First-principles data

| formula | space group | method | result |
|---|---|---|---|
| Bi4 Pd2 Rh1 | C2/m, No. 12 | DFT-r2SCAN | ΔE$_{hull}$ 35 meV atom⁻¹; cohesion energy 3.48 eV atom⁻¹; DOS at E$_F$ 0.45 per eV per atom; γ$_{bare}$ 7.35 mJ/(mol K²); density 11.4 g/cm^3; formation enthalpy with spin-orbit coupling -0.173 eV atom⁻¹ |
| Co3 Ni1 | I4/mmm, No. 139 | DFT-r2SCAN | ΔE$_{hull}$ 17 meV atom⁻¹; cohesion energy 4.71 eV atom⁻¹; DOS at E$_F$ 0.67 per eV per atom; γ$_{bare}$ 6.28 mJ/(mol K²); density 9.14 g/cm^3 |
| V3Mn | Cmcm | DFT-r2SCAN | ΔE$_{hull}$ 50 meV atom⁻¹; cohesion energy 4.37 eV atom⁻¹; DOS at E$_F$ 0.91 per eV per atom; γ$_{bare}$ 8.56 mJ/(mol K²); density 6.69 g/cm^3 |
| Al4 Ga4 Zn1 | I4/mmm, No. 139 | DFT-r2SCAN | ΔE$_{hull}$ 96 meV atom⁻¹; cohesion energy 2.93 eV atom⁻¹; DOS at E$_F$ 0.36 per eV per atom; γ$_{bare}$ 7.74 mJ/(mol K²); density 5.11 g/cm^3 |